First-principles data

Crystal, Space group, Theory, Remark, Result
SnVS4, Imma, DFT (PBE), -, unit-cell volume (24 atoms) 529.4 Å³
Hf3SiO8, I-42m, hybrid DFT (HSE06), -, unit cell volume (Z = 2) 253.1 Å³; volume per atom 10.54 Å³
Ta4C5, I4/m, DFT (PBEsol), -, cell volume V (Z = 2) 213.1 Å³
YKFr2I6, Fm-3m, r2SCAN+rVV10, -, unit-cell volume 1966 Å³; number of atoms in the cell 40
manganese orthosilicate, Fddd, hybrid DFT (HSE06), -, unit cell volume 631.7 Å³; number of atoms in the cell 56
PtAs2, Pa-3, DFT (PBEsol), -, unit cell volume 213.8 Å³; number of atoms in the cell 12; volume per atom 17.82 Å³
α-aluminum, -, DFT (LDA), -, cell volume 63.20 Å³; number of atoms in the cell 4; volume per atom 15.80 Å³
alpha-gallium oxide, R-3c, DFT (PBE), -, volume of the unit cell (hexagonal axes) 307.7 Å³; number of atoms in the cell 30
CdI2-type hafnium ditelluride, -, r2SCAN+rVV10, -, cell volume (Z = 1) 92.58 Å³
CdZn3S4, Pmn21, hybrid DFT (HSE06), -, unit cell volume 339.7 Å³; number of formula units Z 2; volume per atom 21.23 Å³
GaCs2H4F, P4/mmm, DFT (PBEsol), -, volume of the conventional unit cell (Z = 1) 155.8 Å³
sodium tetraselenophosphate, P-42_1c, DFT (PBEsol), -, volume of the conventional unit cell (Z = 2) 379.3 Å³
Sc4Te5Se, C2, SevenNet-l3i5+D3(BJ) (machine-learned potential), -, volume of the conventional unit cell 563.5 Å³; number of formula units Z 2; volume per atom 28.18 Å³
Zr2Al, I4/mcm, DFT (r2SCAN), -, unit-cell volume (12 atoms) 252.1 Å³
V3TiC2P2, P3m1, optPBE-vdW, -, unit-cell volume 92.88 Å³; number of atoms in the cell 8
TlNaS, P4/nmm, hybrid DFT (HSE06), -, unit cell volume 155.1 Å³; number of atoms in the cell 6
CuTe2Cl, P2_1/c, PBE+D3(BJ), -, volume of the unit cell 415.8 Å³; number of formula units Z 4
spinel manganese thiochromite, Fd-3m, optB86b-vdW, -, unit-cell volume 993.4 Å³; number of formula units Z 8
iron, I4/mmm, CHGNet 0.3.0 (machine-learned potential), -, cell volume 21.30 Å³; number of atoms in the cell 2
ZnK2Cs2P2, R-3m, SevenNet-0 (machine-learned potential), -, "cell volume (hexagonal axes, Z = 3) 871.8 Å³"
Sc2Te, C2/m, r2SCAN+rVV10, -, volume of the unit cell (12 atoms) 314.8 Å³
silicon diselenide, Ibam, HSE06+D3, -, unit cell volume (12 atoms) 315.1 Å³
ordered InTe0.5Se0.5, R-3m, DFT (PBE), -, "cell volume (hexagonal axes, 12 atoms) 341.8 Å³; volume per atom 28.48 Å³"
magnesium orthotitanate, P4_122, SevenNet-l3i5 (machine-learned potential), -, unit cell volume (Z = 4) 309.2 Å³
Mg2TiGeO6, R3, SevenNet-0 (machine-learned potential), -, conventional cell volume (hexagonal axes) 310.1 Å³; number of atoms in the cell 30
CdHgSe2, P3m1, PET-OMAD-S (machine-learned potential), -, cell volume 113.9 Å³; number of formula units Z 1
Zr3Pd2CuAl3, P-62m, DFT (r2SCAN), -, unit cell volume 155.9 Å³; number of formula units Z 1
AlPGeS, P3m1, rVV10, -, volume of the unit cell 90.10 Å³; number of atoms in the cell 4
chromium monosilicide, P2_13, DFT (PBEsol), -, unit cell volume 94.24 Å³; number of formula units Z 4; volume per atom 11.78 Å³
xenon, P6_3/mmc, HSE06+D3, doubtful: two programs disagree under rVV10, volume of the conventional unit cell (2 atoms) 143.6 Å³; volume per atom 71.82 Å³
Y7LaO8H8, P4mm, MACE-MPA-0 (machine-learned potential), -, volume of the unit cell 309.8 Å³; number of formula units Z 1; volume per atom 12.91 Å³
SiGe7, Pmm2, RPBE, -, volume of the unit cell 193.9 Å³; number of formula units Z 1